HSEsol run on Ba1 Ga1 Ir1 Sr1 (R3m) finished: calculated bandgap energy = 0.0 eV
DFT-HSE06 run on Ir3 Si5 (P2_1/c) finished: calculated bandgap energy = 1.5 eV [lab value: band gap = 1.2 eV (direct, optical)]
DFT-HSE06 run on Ruddlesden-Popper Sr3Co2O7 finished: calculated bandgap energy = 0.0 eV
DFT-HSE06 run on C14H6N2O4 (P-1) finished: calculated bandgap energy = 2.4 eV
DFT-HSE06 run on In1 Rh1 Zn1 Zr1 (F-43m), (110) facet, 6.9 Å thick finished: calculated bandgap energy = 0.0 eV
DFT-r2SCAN run on Ti2SiMoC4 (C2/m) finished: calculated bandgap energy = 0.0 eV
r²SCAN+rVV10 run on YHCl2 (P63/mmc) finished: calculated bandgap energy = 4.7 eV
DFT-r2SCAN run on Be3 Co2 Fe7 (Immm) finished: calculated bandgap energy = 0.0 eV
r²SCAN+rVV10 run on Y2GaSb (Cmcm) finished: calculated bandgap energy = 0.0 eV
r²SCANh run on Ir1 O32 Sr16 Ta1 Ti6 (P2/m) finished: calculated bandgap energy = 2.2 eV
DFT-r2SCAN run on Ge3 O8 Ti1 (Immm) finished: calculated bandgap energy = 2.2 eV
DFT-HSE06 run on In2Sn2S3 (C2/c) finished: calculated bandgap energy = 0.0 eV